Calculated properties

When a film of Sc₃RuC₄ on BeTe (001) is calculated with DFT-r2SCAN, the interface energy per unit area is 0.08 J m-2.
We ran DFT-r2SCAN on a film of Ru₂B₃ on CdZnTe₂ (110) and found that its interface energy per unit area is 1.17 J m-2.
When a film of YRh on α-Ga₂O₃ (0001) is calculated with DFT-r2SCAN, the interface energy per unit area is -1.91 J m-2.
We ran DFT-r2SCAN on WGe2 on CdSe(0001) and found that its interface energy per unit area is 1.00 J m-2.